| Crystal | Symmetry | Functional | Second-order elastic constant C33 [GPa] | Second-order elastic constant C44 [GPa] | ν_VRH | Longitudinal sound speed in the polycrystalline material [km s⁻¹] | Transverse sound velocity v_t of the polycrystalline aggregate [km s⁻¹] | Debye temperature (elastic) [K] |
|---|---|---|---|---|---|---|---|---|
| Sc2RuPd | P4/mmm | DFT-PBEsol | 227.8 | 54.89 | 0.307 | 5.491 | 2.897 | 378.4 |